Calculated properties

SnVS3Se in Pm was studied in LDA (remark: doubtful: it relaxed to a cell whose proportions differ from the given one's by over 8%), where its cell volume V (Z = 1) equals 118.2 Å³ and its volume per atom equals 19.69 Å³.
Within PBEsol, ZnSrBaAs2 in Cmc21 is found to have a conventional cell volume of 556.0 Å³ and a number of atoms in the cell of 20.